Computed values

r2SCAN+rVV10 with HSE06 band edges gives F-43m AlAs(110) on I4/mmm Sr4P2O(001) a valence band discontinuity ΔEv (positive if higher in the film) of -0.10 eV and a conduction band discontinuity ΔEc (positive if higher in the film) of -0.02 eV.
HSE06 hybrid DFT predicts that W_{Hf}–Hᵢ in monoclinic HfO₂ [P2₁/c, No. 14] (remark: some electrons of W_Hf–H_i(-3) may be the host's own; some electrons of W_Hf(-3) may be the host's own) has a binding energy of the complex (energy released on pairing) for n-type limit, EF = Ec of 0.17 eV.
r2SCAN+SOC gives a (112̄0)-oriented surface of rhombohedral Ag2 Ga1 Sc4 Zn1 [R3̄m, No. 166] (thickness t = 9.5 Å) (remark: doubtful: it includes the strain energy of another functional's geometry) a surface energy per unit area of 1.3 J m⁻².
DFT (PBEsol) predicts that MgIn2Se4 [P-42m] has an average volume per atom of 28 Å^3/atom.
DFT (PBEsol) predicts that rhombohedral Ga1 Ge1 Mo3 Nb3 [R3, No. 146] (same cell size and shape as Nb₃Mo₃SnGe) has a bulk elastic modulus of 181 GPa.
r2SCAN+rVV10 with HSE06 band edges gives R-3m BaNiF6(10-10) on Pnna GeAsSe(001) a valence band discontinuity ΔEv (positive if higher in the film) of -3.22 eV and a conduction band discontinuity ΔEc (positive if higher in the film) of -1.51 eV.
r2SCAN meta-GGA predicts that monoclinic Cu2 Se5 Sr2 Zr1 [C2/m, No. 12] (temp. 300 K) has a median vg (heat carriers, lowest-κ direction) of 1.3 km/s and a median relaxation time of heat-carrying phonons along the lowest-κ direction of 9.4 ps.
r2SCAN+rVV10 predicts that orthorhombic F3 I1 [Pnma, No. 62] has a number of electrons in occupied 5p states per I atom of 3.0, a centre of gravity of the occupied I 5p states with respect to the top of the valence band of -3.35 eV, a number of electrons in occupied 2p states per F atom of 5.4 and a centre of gravity of the occupied F 2p states with respect to the top of the valence band of -4.38 eV.
DFT (PBEsol) predicts that neutral Pd_{Au} in hexagonal Au1 O2 Pd1 [P6₃/mmc, No. 194] (relative to the pure elements, supercell of 32 atoms) has an energy of formation of -0.3 eV.
r2SCAN+rVV10 gives a random alloy of Cu2CdGeTe2Se2 [I-42m] an average volume per atom of 25 Å^3/atom.
r2SCAN+U predicts that rhombohedral Mn1 Ni2 O6 Sn1 [R3, No. 146] (temp. 300 K) has a κL ∥ a (within one 100 nm grain) of 7.7 W/(m·K), a grain-interior phonon thermal conductivity parallel to b at 100 nm grain size of 7.7 W/(m·K) and a κL along c in a single 100 nm grain of 8.0 W/(m·K).
r2SCAN+rVV10 predicts that monoclinic La4 N2 S3 [C2/m, No. 12] (temp. 600 K) has a median phonon mean free path for heat conduction of 22 nm, a median group velocity vg of the heat carriers of 2.3 km/s and a median lifetime of heat-carrying phonons of 8.9 ps.
r2SCAN with independent particles and G0W0's gap predicts that orthorhombic Ge1 Li1 S4 Sc1 [Pnma, No. 62] (gap: G0W0, wavelength: 589, thickness: 500) has a polarization-dependent absorption edge shift of 0.12 eV, an abs. coeff. (589 nm) of 0.00 per μm, a maximum theoretical power conversion efficiency (PCE) of a solar absorber layer 500 nm thick of 1.1 %, an independent-particle electronic dielectric constant of 5.26 and an Abbe's number of 17.1.
r2SCAN meta-GGA gives monoclinic Al1 Na3 O6 Sc2 [C2/m, No. 12] an average volume per atom of 11 Å^3/atom.
r2SCAN+rVV10 gives orthorhombic Ca1 Cl1 I1 [Pnma, No. 62] an energy above hull (E_hull) of 21 meV atom⁻¹, an energy of cohesion of 3.97 eV/atom, a density of 3.28 g/cc and a ΔHf (incl. SOC) of -2.298 eV/atom.
vdW-DF3-opt1 gives cubic SnTe (uniaxial strain ε = -2.25% along [001]) an E_strained − E_unstrained of 7.761 meV atom⁻¹ and a σ (uniaxial, tension positive) of -3.470 GPa.
r2SCAN meta-GGA gives a (210)-oriented surface of cubic Ge1 S8 V4 [F4̄3m, No. 216] (top layer S (out of VS), then S (out of 3 S), V, 2 S (out of 3 S), V (out of VS) and Ge) a directionally averaged tensile surface stress of 0.7 N/m.
DFT (PBEsol) predicts that hexagonal B1 Ru1 [P6₃/mmc, No. 194] has a ρλ perpendicular to the c-axis of 8.771 10⁻¹⁶ Ω m² and a ρ0λ along c of 3.723 10⁻¹⁶ Ω m².
r2SCAN meta-GGA gives hexagonal As3 Sc4 Te1 [P6₃/mmc, No. 194] a free-carrier plasma energy without interband screening of 2.58 eV, a minimum principal-axis bare plasma energy ħω_p,min of 0.58 eV, a position of the lowest plasmon resonance of 17.15 eV, an interband transition threshold of 0.37 eV, an absorptance averaged over the solar spectrum in the opaque limit of 60 % and a VLT (10 nm film) of 37 %.
DFT (PBEsol) predicts that tetragonal Ag1 Cs5 O2 Te1 [P4/mmm, No. 123] (remark: doubtful) has a directionally averaged hole effective mass (harmonic mean) of 1.602 m_e.
r2SCAN meta-GGA predicts that Sc4TiN4 [I4/m] has a number of electrons in occupied 3d states per Sc atom of 1.6, an occupied Sc 3d band center relative to the Fermi level of -3.37 eV, a number of electrons in occupied 3d states per Ti atom of 2.5, an occupied Ti 3d band center relative to the Fermi level of -2.60 eV, a number of electrons in occupied 2p states per N atom of 4.2 and an occupied N 2p band center relative to the Fermi level of -4.25 eV.
HSE06 hybrid DFT gives tetragonal Al2 Ba1 S4 [P4/nbm, No. 125] a computed VBM–CBM gap of 4.9 eV. When Al2 Ba1 S4 (cubic, Pa-3) is measured, the band gap is 4.1 eV.
r2SCAN+U gives orthorhombic Ba1 Mn2 O4 [Pbcn, No. 60] an average volume per atom of 14 Å^3/atom.
r2SCAN+rVV10 with HSE06 band edges predicts that the cubic Mg₃P₂(110)/cubic ZnTe(110) interface has a valence band discontinuity ΔEv (positive if higher in the film) of -0.849 eV and a conduction band discontinuity ΔEc (positive if higher in the film) of -0.652 eV.